Computed values

Pb₃Sn [Pm3̄m] by PET-OMAD-S (machine-learned potential) -> formation energy per atom 0.0 eV/atom
Na₂S₃Ti [C2/m] by r²SCAN shifted to the HSE06 gap -> refractive index n (λ → ∞) 2.65, high-frequency dielectric constant ε∞ 7.00, refractive index at 589 nm 3.25, birefringence in the long-wavelength limit 0.273, birefringence value (Δn) at λ = 589 nm 0.662, direct-transition absorption onset at α = 1 × 10⁴ cm⁻¹ 2.31 eV
C₄HfScTi₂ [P2/m] by SevenNet-l3i5 (machine-learned potential) -> formation energy per atom -0.8 eV/atom
Cu₅Mg [Cmmm] by r2SCAN -> Cu 3d electron count per atom (filled states) 9.8, mean energy of the filled copper 3d states measured from the Fermi level -3.12 eV
Cr(110) on Ca-ended CaZrO3(010) (orthorhombic perovskite structure) by r²SCAN+rVV10 (remark: this method failed a lab check: a work of adhesion's change between two substrates) -> ideal work of separation (W_sep) 1.33 J m⁻², work of adhesion (capped at twice the metal surface energy) 1.33 J m⁻², contact angle 125 °
Sn6Se5Te [C2/m], at 2 GPa by r2SCAN -> lattice parameter along the a axis 18.52 Å, cell parameter along the b axis 4.249 Å, length of lattice vector c 8.490 Å, theoretical density 6.307 g/cm3, ⟨dNN⟩ 2.960 Å, ⟨dNN⟩ (Sn site, 6-fold coordination) 3.004 Å
Ag₅Ga₂La [Immm] by r2SCAN -> Ga 4s electron count per atom (filled states) 1.4, mean energy of the filled gallium 4s states measured from the Fermi level -6.60 eV, Ga 4p electron count per atom (filled states) 2.6, mean energy of the filled gallium 4p states measured from the Fermi level -2.60 eV
ScNbN2 [R3m] by PET-MAD-S 1.6 (machine-learned potential) -> C44 163.9 GPa, polycrystalline Poisson's ratio ν (Hill average) 0.201, longitudinal wave velocity of the polycrystalline aggregate 8.802 km s⁻¹, speed of sound (shear waves, polycrystal) 5.384 km s⁻¹, elastic Debye temperature θD 796.1 K
MgO₆Sc₂Sn [P6̄m2] by M06-HF -> theoretical band gap 8.9 eV
C₅₀H₆₀N₄S₂ [P1̄], under an applied pressure of 2 GPa by HSE06+D3(BJ) (remark: doubtful: the cell isn't fully relaxed) -> theoretical band gap 1.2 eV
AgSi₂SrZn [I4̄m2] by r2SCAN -> formation energy per atom -0.3 eV/atom
Sc2C [Fd-3m] by PBEsol -> cell volume per atom 17 Å3/atom
Br₃Cr [R3̄] by r²SCAN+U+rVV10 -> electron DOS mass mde 8.8 m0, effective density of states in the conduction band at 300 K 6.5e+20 per cm³, energy separation to the next conduction band of the same spin 0.00 eV, exchange splitting between the conduction band minima of the two spin channels 1.27 eV, hole effective mass 5.2 m0, valence-band density-of-states effective mass 8.5 m0
Au₄NbZn [P4/mmm] by r2SCAN -> modulus of rigidity (G) 34.6 GPa, modulus of elasticity 96.6 GPa, ν 0.40, theoretical density 15.5 g/cm3, bulk modulus B 156 GPa, A^U 1.3
amorphous Si94Ca6 oxide by r²SCAN+rVV10 (remark: a learned potential made the glass; this method failed its lab check; its conductivities tend to be low) -> diffuson thermal conductivity (Allen-Feldman) at 300 K 0.932 W/m·K, α(300 K) 0.541 mm²/s
Ba₄Ir₃O₁₂Zn [R3̄m] by r2SCAN -> (ρλ)_max (worst transport axis) 99.3 ×10⁻¹⁶ Ω m²